yttrium titanium germanide (YTi<sub>2</sub>Ge<sub>2</sub>) (I4/mmm) / r2SCAN / energy above the hull (EAH) 70 meV/atom / cohesive energy (E<sub>coh</sub>) 5.03 eV per atom / N(E<sub>F</sub>) 0.32 per eV per atom / bare Sommerfeld coefficient 3.85 mJ/(mol K²) / calculated density 5.68 g/cm^3
Cu2FeGe3 (Cmmm) / PBEsol+DMFT / electronic specific-heat coefficient γ 15.228 mJ/(mol K²)